DFT results

Compound	Symmetry	Functional	Remark	Result
CoFe	Imma	MEAM (force field)	-	cell volume V 92.45 Å³; number of formula units Z 4
AgIrSbO6	P-31c, No. 163	r2SCAN	-	cell volume V (Z = 2) 228.1 Å³
MgHgTe2	P3m1, No. 156	B1WC	-	cell volume V 134.3 Å³; number of formula units Z 1
Na2SrCaAs2	P4/nmm, No. 129	r²SCAN+rVV10	-	cell volume V (12 atoms) 308.2 Å³
NiRu3Ga4	Pmmm, No. 47	r²SCAN+rVV10	-	cell volume V 104.2 Å³; number of atoms in the cell 8; volume per atom 13.03 Å³
TiO2(B)	C2/m	rigid-ion Morse (force field)	doubtful: it relaxed to a cell whose proportions differ from the given one's by over 8%	cell volume V 294.0 Å³; number of formula units Z 8
Ti3FeRh2	P4/mmm, No. 123	SevenNet-l3i5 (machine-learned potential)	doubtful: it relaxed to a cell whose proportions differ from the given one's by over 8%	cell volume V 85.58 Å³; number of formula units Z 1
RhCo4Ga5	P4/mmm, No. 123	r2SCAN	doubtful	cell volume V (Z = 1) 120.1 Å³